Simulation summary

Compound & Symmetry & Functional & Remark & Result \\
\hline
GaScCu2O4 & #164 & r2SCAN meta-GGA & - & cell volume V 94.45 Å³; number of formula units Z 1; volume per atom 11.81 Å³ \\
GaSb & #123 & GGA-PBEsol & doubtful: the k-mesh, or the interpolation on it, may be too coarse & unit cell volume 46.12 Å³; number of atoms in the cell 2 \\
Co3Ni2Si10 & I4/mmm & MACE-MPA-0 (machine-learned potential) & - & unit cell volume (Z = 2) 393.1 Å³ \\
C6H10Cl4N4Ni & #2 & r2SCAN+rVV10 & - & cell volume (25 atoms) 294.3 Å³ \\
PdTe2 & #205 & GGA-PBE & - & unit cell volume 298.9 Å³; number of atoms in the cell 12 \\
Pb6S2Te3Se & #38 & GGA-PBEsol & - & unit cell volume (24 atoms) 724.6 Å³ \\
V2U2AuCsO12 & #7 & r2SCAN meta-GGA & - & volume of the conventional unit cell (36 atoms) 645.1 Å³; volume per atom 17.92 Å³ \\
IrSn & Cmcm & GGA-PBEsol & - & cell volume V (Z = 4) 153.7 Å³ \\
Ba6AgO2 & C2/c & r2SCAN+rVV10 & - & cell volume V 1608 Å³; number of formula units Z 4; volume per atom 44.68 Å³ \\
Zr2O3Te & Pca21 & r2SCAN+rVV10 & - & unit cell volume 375.6 Å³; number of formula units Z 4 \\
SnCuHo3S7 & #173 & HSE06 hybrid DFT & - & cell volume V (24 atoms) 504.2 Å³ \\
Hf10C6As5 & #187 & r2SCAN meta-GGA & - & unit cell volume (Z = 1) 324.7 Å³ \\